CaInF₅ (C2/c), F vacancy defect, site 8f at 0.24 0.03 0.63; HSE (remark: further charges may be stable); transition level above valence band (+1/0): 5.73 eV; transition level below conduction band (+1/0): 1.64 eV; transition level above valence band (0/-1): 5.83 eV; transition level below conduction band (0/-1): 1.54 eV
Au₃Cu₇ (C2/m), (1 0 0) surface, 6.6 Å film; r2SCAN-L; density of states within about 0.2 eV of the Fermi level: 0.320 states/eV per atom
Ga2O3 (Pbcn); r²SCAN; energy of formation: -2.0 eV/atom; vs experiment: Ga2O3 (monoclinic, C2/m): formation enthalpy = -1089.1 kJ/mol, or -2.2576 eV/atom (298 K)
Pt₅In₂S₆ (P2₁/c); r²SCAN; field gradient Vzz (In): 4.52 ×10²¹ V/m²; field gradient's asymmetry (In): 0.69; quadrupole coupling size (In): 84.4 MHz; highest NQR line (In): 13.5 MHz